## SiTe2 (silicon ditelluride) (space group I-42d, tetragonal)
r2SCAN+rVV10 results
net magnetic moment: 0.00 μB per formula unit

## Gd3NF6 (space group Imm2, orthorhombic)
r2SCAN results
remark: the magnetic order is undecided
total magnetic moment: 7.0 μB/formula unit

## NaCoBeH6 (space group P3m1, trigonal)
r2SCAN results
total spin moment: 0.00 μB/formula unit

## Be2ZrF8 (space group P-42m)
r2SCAN results
magnetic moment per formula unit: 0.00 μB

## KTaN2 (space group P6_3/mmc, hexagonal)
r2SCAN+rVV10 results
total magnetic moment: 0.00 μB per formula unit

## ScRhFeCd (space group F-43m, cubic)
HISS results
remark: another spin order may be lower
magnetic moment per formula unit: 2.41 μB

## Li2Mg2PN (space group R-3m, rhombohedral)
r2SCAN+rVV10 results
total spin moment per formula unit: 0.00 μB

## β-brass (CuZn) (space group Pm-3m)
r2SCAN+rVV10 results
total spin moment: 0.00 μB/formula unit

## HfU3N4 (space group Pm-3m, cubic)
PBEsol+SOC results
remark: another spin order may be lower
total magnetic moment: 2.21 μB per formula unit

## CaAlSiN3 (calcium aluminum silicon nitride) (space group Cc, monoclinic)
r2SCAN results
total magnetic moment per formula unit: 0.00 μB

## W2AlSi3 (space group P4mm)
r2SCAN results
total magnetic moment per formula unit: 0.00 μB

## Ag2TeO3 (space group P-3)
PBE results
magnetic moment: 0.00 μB/formula unit

## TiMnNi2Be4 (space group I4/mmm, tetragonal)
r2SCAN+rVV10 results
net moment m per formula unit: 1.03 μ_B

## Np2O2Te (space group I4/mmm, tetragonal)
r2SCAN results
magnetic moment: 0.00 μB/formula unit

## Ba2CoVO6 (space group Pmm2, orthorhombic)
AM05+U results
remark: another spin order may be lower
net magnetic moment: 3.23 μB per formula unit

## Zr2Ge (space group I4/mcm, tetragonal)
r2SCAN results
net moment m per formula unit: 0.00 μ_B